DFT results

Compound, Space group, Functional, Result
Y2FeO5, Pnma, r²SCAN+U, centroid of the phonon DOS 334 cm^-1; Debye temperature Θ_D based on the mean phonon frequency ⟨ω⟩ 640 K; largest phonon band gap 0 cm^-1; phonon zero-point energy E_ZP 62.0 meV atom⁻¹; constant-volume specific heat capacity at 298 K 0.504 J/g·K
Cu2Al2TeS3, "C2, monoclinic", r2SCAN, average frequency weighted by the Cu partial VDOS 113 cm^-1; average frequency weighted by the Al partial VDOS 312 cm^-1; average frequency weighted by the Te partial VDOS 127 cm^-1; average frequency weighted by the S partial VDOS 269 cm^-1
Cu(IO3)2·2H2O, "P21/c, monoclinic", r²SCAN+rVV10, average frequency weighted by the Cu partial VDOS 197 cm^-1; average frequency weighted by the H partial VDOS 1652 cm^-1; average frequency weighted by the I partial VDOS 197 cm^-1; average frequency weighted by the O partial VDOS 418 cm^-1
germanium monosulfide, "P21/m, monoclinic", r²SCAN+rVV10, average frequency weighted by the Ge partial VDOS 139 cm^-1; average frequency weighted by the S partial VDOS 227 cm^-1
BaSrMgSbAs, Cmc21, r²SCAN+rVV10, average frequency weighted by the Ba partial VDOS 90 cm^-1; average frequency weighted by the Sr partial VDOS 101 cm^-1; average frequency weighted by the Mg partial VDOS 209 cm^-1; average frequency weighted by the Sb partial VDOS 102 cm^-1; average frequency weighted by the As partial VDOS 127 cm^-1
PdV2O6, "C2/c, monoclinic", r2SCAN, average frequency weighted by the Pd partial VDOS 187 cm^-1; average frequency weighted by the V partial VDOS 401 cm^-1; average frequency weighted by the O partial VDOS 432 cm^-1
HgIn4P4S, "R3m, rhombohedral", r²SCAN+rVV10, average frequency weighted by the Hg partial VDOS 56 cm^-1; average frequency weighted by the In partial VDOS 123 cm^-1; average frequency weighted by the P partial VDOS 293 cm^-1; average frequency weighted by the S partial VDOS 231 cm^-1
LiAsF6·H2O, Imma, r2SCAN, average frequency weighted by the Li partial VDOS 321 cm^-1; average frequency weighted by the H partial VDOS 1700 cm^-1; average frequency weighted by the As partial VDOS 352 cm^-1; average frequency weighted by the O partial VDOS 383 cm^-1; average frequency weighted by the F partial VDOS 351 cm^-1